Calculated properties

1. ScTiFe4 (F-43m), neutral Fe vacancy, Fe-rich: r2SCAN meta-GGA unrelaxed formation energy 2.92 eV, change of net moment -2.4 μB
2. TiSn2O4 (P42/mbc), Cl on O's site, site 8h at 0.1 0.62 0: r²SCAN with HSE06 band edges emission width at 300 K (hole capture at charge 0) 0.47 eV
3. NbW3S4Te4 (Pm): PET-OMat-S (machine-learned potential) (remark: doubtful: it includes the strain energy of another functional's geometry) formation energy -0.49 eV/atom
4. AsBaO$_6$Sb (P$\bar{3}$1m): r²SCANh theoretical band gap 4.29 eV
5. CsO$_8$OsP$_2$ (P$\bar{3}$): r2SCAN meta-GGA formation energy -2.02 eV/atom
6. AgGaSSe (Pmm2), 3 + 3 superlattice: SevenNet-0+D3(BJ) (machine-learned potential) volume 22.8 Å³/atom
7. Cl$_6$ErKMg (P$\bar{3}$1c): HSE06 hybrid DFT (remark: 4f levels left out) theoretical band gap 6.90 eV
8. ZrSnTe (P4/nmm): r2SCAN meta-GGA formation energy -0.78 eV/atom
9. dolomite C$_2$CaMgO$_6$, Cl$_\text{O}$: r²SCAN with HSE06 band edges emission width at 300 K (hole capture at charge 0) 1.08 eV
10. Br$_2$Cl$_4$K$_2$Mn (I4/mmm), +2.4% biaxial strain in the (001) plane, other dimensions held: MACE-MPA-0 (machine-learned potential) energy relative to the unstrained cell 2.788 meV/atom, mean in-plane stress, positive in tension 0.609 GPa
11. 2H-S$_2$W (P6$_3$/mmc): HSE06 + SOC undoped conductivity over relaxation time (a, 900 K) 0.00095 ×10¹⁸ per Ω m s, undoped conductivity over relaxation time (c, 900 K) 0.00069 ×10¹⁸ per Ω m s
12. half-Heusler NiSnZr (F$\bar{4}$3m): r2SCAN meta-GGA rms displacement along one axis at 0 K (Zr) 0.034 Å, rms displacement along one axis at 0 K (Ni) 0.039 Å, rms displacement along one axis at 0 K (Sn) 0.033 Å
13. AgGaHg$_2$Te$_4$ (I$\bar{4}$2m), -0.75% biaxial strain in the (001) plane: PBEsol+D3(BJ) energy relative to the unstrained cell 0.217 meV/atom, mean in-plane stress, positive in tension -0.381 GPa
14. Ca$_2$Ir$_3$V (P6$_3$/mmc), Vac$_\text{V}$[0], 36-atom cell: DFT (PBEsol) density of states within about 0.4 eV of the Fermi level 0.740 states/eV per atom
15. AuGd$_3$O$_6$ (P$\bar{1}$): HSE06 hybrid DFT theoretical band gap 3.51 eV
16. luzonite AlAs$_4$Ga$_3$, H$_\text{i}$: DD-RSH-CAM transition level above valence band (+1/-1) 1.02 eV, transition level below conduction band (+1/-1) 0.82 eV
17. C$_{12}$H$_{17}$FN$_2$O$_3$ (P$\bar{1}$): r²SCAN+rVV10 mean Bader basin volume (C) 7.5 Å³, mean Bader basin volume (H) 6.5 Å³, mean Bader basin volume (O) 16.6 Å³, mean Bader basin volume (N) 12.1 Å³, mean Bader basin volume (F) 16.2 Å³
18. EuAg2Al3 (P6/mmm): r2SCAN meta-GGA magnetic moment 0.00 μB/atom
19. tetragonal AsFeMn (P4/nmm): r2SCAN meta-GGA states at the Fermi level per eV per atom of its element (Mn 3d) 0.29, states at the Fermi level per eV per atom of its element (Fe 3d) 0.54, states at the Fermi level per eV per atom of its element (As 4s) 0.005, states at the Fermi level per eV per atom of its element (As 4p) 0.10
20. Ga$_2$Ru (Fddd): HSE06 + SOC undoped Seebeck coefficient with scattering by density of states (600 K) 450 μV/K, undoped Seebeck coefficient with scattering by density of states (900 K) 291 μV/K
21. O$_{32}$Ru$_{15}$ (Fmmm), double counting: fixed, bands: pbesol, kelvin: 600: PBEsol+DMFT at 600 K with a fixed double counting magnetic ions' share of the states at the poorer edge of the gap by DMFT, taken as 0 if there is no gap or a wide band sets it 0.00 %
22. As$_4$Ba$_3$Mg$_2$ (C2/m): PET-OMAD-S+D3(BJ) (machine-learned potential) (remark: without LO-TO splitting) highest zone-center phonon 271 cm-1
23. Ag2Ni(BO3)2 (C2/m): r²SCAN+U energy above hull 143 meV/atom, density 5.55 g/cm³
24. YCuW2O8 (P-1), Pm on Y's site, in the growth that favours it most: r²SCAN with HSE06 band edges formation energy with Fermi level at valence band top (charge 0) 0.17 eV
25. C$_{12}$H$_{11}$Br$_2$CuN$_3$ (P2$_1$): r²SCAN+rVV10 electron mass (at 2° from a) 7.0 m_e, electron mass (at 2° from the normal to the ab plane) 26 m_e
26. Cr$_2$F$_2$OSe$_2$Sr$_2$ (I4/mmm): r²SCAN+U (remark: without LO-TO splitting) highest zone-center phonon 467 cm-1
27. MoS$_4$W (Amm2), V$_\text{S}$, site 4d at 0 0.12 0.33: r²SCAN+rVV10 with HSE06 band edges unpaired electrons (charge 0) 0.00, unpaired electrons (charge -1) 1
28. Pd3Ga7 (Im-3m): r²SCAN + SOC (remark: The undoped crystal's own electrons and holes change the coefficient by 10 μV/K or more up to 10²¹ per cm³ at 300 K, up to 10²¹ at 600 K and up to 10²¹ at 900 K, and the second set's often at heavier doping and lower temperature too. Those values hang on the overlap, and on giving electrons and holes the same relaxation time. HSE06 gives these bands no gap) undoped conductivity over relaxation time (300 K) 550 ×10¹⁸ per Ω m s, undoped conductivity over relaxation time (600 K) 540 ×10¹⁸ per Ω m s, undoped conductivity over relaxation time (900 K) 540 ×10¹⁸ per Ω m s
29. MgPd$_2$Si (Pnma): r2SCAN meta-GGA formation energy -0.67 eV/atom
30. As$_2$Cu$_3$K$_3$ (R$\bar{3}$m): r2SCAN meta-GGA rms displacement along one axis at 0 K (K) 0.068 Å, rms displacement along one axis at 0 K (Cu) 0.057 Å, rms displacement along one axis at 0 K (As) 0.048 Å
31. As$_3$La$_8$Se$_4$Te (R$\bar{3}$m): r²SCAN+rVV10 plasma frequency 3.44 eV, rms Fermi velocity 5.55 ×10⁵ m/s, resistivity times mean free path 24.4 ×10⁻¹⁶ Ω m², lowest plasma frequency 3.32 eV, highest plasma frequency 3.67 eV, resistivity times mean free path along best axis 21.9 ×10⁻¹⁶ Ω m²
32. KLaSi(CN2)4 (P21212): HSE06 hybrid DFT electronic permittivity 2.95, refractive index 1.72, birefringence 0.329, reflectance below the gap 0.070, electronic polarisability 23.4 Å³ per formula unit